With DFT (PBE), we obtain for ZnCuKTe2 [#66] a volume of the conventional unit cell of 568.8 Å³, a number of atoms in the cell of 20 and a volume per atom of 28.44 Å³.

Calculations on Sr2GeSe4 [Ama2] with r2SCAN+rVV10 yield a volume of the conventional unit cell (28 atoms) of 806.4 Å³.

With MS2, we obtain for β-palladium hydride a volume of the conventional unit cell (Z = 4) of 68.00 Å³.

Calculations on Mo3O5 [#47] with r2SCAN+U yield a volume of the conventional unit cell of 95.84 Å³, a number of atoms in the cell of 8 and a volume per atom of 11.98 Å³.

Calculations on Co2NiSi6 [Immm] with PET-OMat-S (machine-learned potential) yield a volume of the conventional unit cell of 231.6 Å³ and a number of atoms in the cell of 18.

With DFT (PBEsol), we obtain for HfTaC2 [#164] a volume of the conventional unit cell of 48.75 Å³ and a number of atoms in the cell of 4.

With vdW-DF3-opt2, we obtain for Sn2Zn2Au2Sc3 [#8] a volume of the conventional unit cell (Z = 2) of 350.2 Å³.

With DFT (PBEsol), we obtain for fcc iridium a volume of the conventional unit cell of 56.20 Å³ and a number of atoms in the cell of 4.